Calculated properties

DFT-r2SCAN predicts that Zr₄ScGe₃ (space group I4/mcm, tetragonal) has an average formation energy E_f for a vacancy set of 2.26 eV.